{"compound": "monoclinic Cu2HgGeTe3S", "space_group": "#8", "method": "r2SCAN+rVV10", "heat of formation [eV atom⁻¹]": -0.17}
{"compound": "orthorhombic CdZn2Te3", "space_group": "#44", "method": "r2SCAN+D4", "heat of formation [eV atom⁻¹]": -0.54}